Crystal  Space group  Theory  Result
InGeSb  Cm, monoclinic  PET-OMat-S (machine-learned potential)  cell volume V 309.4 Å³; number of atoms in the cell 12; volume per atom 25.78 Å³
Pb₂K  Fd3̄m, cubic  DFT (PBEsol)  cell volume V 842.8 Å³; number of formula units Z 8
Ge₃SeTe₂  P3m1, trigonal  r2SCAN meta-GGA  cell volume V 158.4 Å³; number of atoms in the cell 6
Al₃Ir₄Hf  P4/mmm, tetragonal  MS-B86bl  cell volume V 115.6 Å³; number of formula units Z 1